Computed values

Task: estimate the GGA-PBE result for W2Mn3As4 (space group P63/mmc).
Answer: unit-cell volume (Z = 2) 306.5 Å³

Task: estimate the r²SCAN result for RuTa5 (space group Cmmm).
Answer: volume of the unit cell 205.5 Å³ and number of atoms in the cell 12

Q: What does PET-MAD-S 1.6 (machine-learned potential) give for AsCs2In (space group Amm2)?
A: The volume of the conventional unit cell is 342.6 Å³, the number of atoms in the cell is 8 and the volume per atom is 42.83 Å³.

Q: What does AM05 give for N3Nb2Zr2 (space group I4/mmm)?
A: The unit cell volume is 176.2 Å³ and the number of formula units Z is 2.

Q: What does r²SCAN give for lithium metaplumbate (Li2PbO3) (space group C2/c)?
A: The unit-cell volume is 256.3 Å³, the number of formula units Z is 4 and the volume per atom is 10.68 Å³.

Q: What does PET-MAD-S 1.6 (machine-learned potential) give for Mg2CdZnS4 (space group Pm)?
A: The unit cell volume is 180.0 Å³, the number of formula units Z is 1 and the volume per atom is 22.50 Å³.

Task: estimate the GGA-PBE result for B2Ir4LaOs2 (space group I4/mmm).
Answer: conventional cell volume 270.5 Å³ and number of atoms in the cell 18

Q: What does GGA-PBE give for Ni5Pt (space group C2/m)?
A: The cell volume is 141.6 Å³ and the number of formula units Z is 2.

Q: What does r²SCAN give for barium perrhenate (BaRe2O8) (space group I-4)?
A: The unit cell volume (22 atoms) is 405.5 Å³.

Task: estimate the r²SCAN-L result for Pt3Zn (space group Cmmm).
Answer: conventional cell volume (Z = 2) 121.6 Å³

Task: estimate the GGA-PBEsol result for BaCoOS (space group Cmcm).
Answer: unit-cell volume (Z = 4) 293.0 Å³

Task: estimate the SCAN+rVV10 result for Al5IrLa (space group P4/mmm).
Answer: cell volume V 133.1 Å³ and number of formula units Z 1

Q: What does r²SCAN+U give for Mg3O10W2 (space group P42/mnm)?
A: The unit cell volume is 334.5 Å³ and the number of formula units Z is 2.

Task: estimate the r²SCAN result for NaSe2Tl (space group R3m).
Answer: cell volume V (hexagonal axes) 310.0 Å³, number of atoms in the cell 12 and volume per atom 25.83 Å³

Q: What does GGA-PBEsol give for lithium fluoride (LiF) (space group Fm-3m)?
A: The cell volume V (8 atoms) is 64.14 Å³.

Q: What does r²SCAN give for H6HfMg (space group R3)?
A: The volume of the conventional unit cell (hexagonal axes) is 163.4 Å³, the number of formula units Z is 3 and the volume per atom is 6.810 Å³.

Q: What does HSE give for Al2Cs3LuO6 (space group Fdd2)?
A: The conventional cell volume (Z = 8) is 1808 Å³.

Q: What does SevenNet-l3i5 (machine-learned potential) give for Cd5S3SeTe (space group R3m)?
A: The cell volume V (hexagonal axes) is 685.5 Å³ and the number of formula units Z is 3.

Q: What does r²SCAN give for GePt2Y (space group Pnma)?
A: The unit cell volume (16 atoms) is 291.6 Å³ and the volume per atom is 18.22 Å³.

Task: estimate the optB88-vdW result for S3SeW2 (space group P2/m).
Answer: unit-cell volume 230.1 Å³ and number of atoms in the cell 12

Q: What does GGA-PBE give for HfN2Ti (space group P4/mmm)?
A: The unit-cell volume is 43.34 Å³ and the number of formula units Z is 1.

Task: estimate the HSE result for As2HfLa (space group R-3m).
Answer: unit cell volume (hexagonal axes, Z = 3) 285.6 Å³ and volume per atom 23.80 Å³

Q: What does r²SCAN+rVV10 give for C12H10Br4 (space group P-1)?
A: The unit cell volume is 630.8 Å³, the number of atoms in the cell is 52 and the volume per atom is 12.13 Å³.

Task: estimate the r²SCAN result for PtSiTi (space group Pnma).
Answer: volume of the unit cell (12 atoms) 177.0 Å³

Q: What does r²SCAN give for Ga2Pt4Sr (space group P42/mnm)?
A: The cell volume is 247.8 Å³, the number of formula units Z is 2 and the volume per atom is 17.70 Å³.

Task: estimate the HSE result for Na2MgGeS4 (space group I-42m).
Answer: cell volume 332.1 Å³, number of atoms in the cell 16 and volume per atom 20.76 Å³

Q: What does r²SCAN give for Cr2O8ScTl (space group P-3m1)?
A: The conventional cell volume is 200.3 Å³, the number of atoms in the cell is 12 and the volume per atom is 16.69 Å³.

Task: estimate the GGA-PBE result for Mo3Pd2RuSi3 (space group P3m1).
Answer: unit cell volume (9 atoms) 150.9 Å³

Q: What does HSE give for Cd5SSe3Te (space group I4mm)?
A: The unit cell volume (20 atoms) is 475.5 Å³.

Task: estimate the r²SCAN result for GeNa2S4Zn (space group C2/c).
Answer: volume of the conventional unit cell 1392 Å³, number of atoms in the cell 64 and volume per atom 21.75 Å³

Q: What does r²SCAN give for BaAu (space group Pnma)?
A: The unit cell volume is 267.8 Å³ and the number of formula units Z is 4.

Q: What does GFN1-xTB (tight binding) give for GeSi3 (space group P-4m2)?
A: The unit cell volume (4 atoms) is 90.22 Å³.